| Crystal | Space group | Case | Functional | Result |
|---|---|---|---|---|
| orthorhombic YAgSe2 | P2_12_12_1 | (011) facet, top layer Ag, then Se | r²SCAN | surface energy γ 0.51 J m⁻² |
| TiTaRu6 | P4/mmm | neutral C interstitial, 32-atom cell, from the pure elements | r2SCAN+SOC | defect formation enthalpy ΔH_f -0.86 eV |